Simulation summary

Task: estimate the r²SCAN+D3(BJ) result for ordered Hf0.8Ti0.2S1.2Se0.8 (P3m1, No. 156) (-0.5% uniaxial deformation along [1-100]) (remark: without LO-TO splitting).
Answer: maximum zone-center phonon frequency (no LO-TO splitting) 333 1/cm

Q: What does DFT-PBEsol give for MoTiSi2C4 (P3m1, No. 156) (at 4 gigapascals) (remark: without LO-TO splitting)?
A: The maximum zone-center phonon frequency (no LO-TO splitting) is 778 1/cm.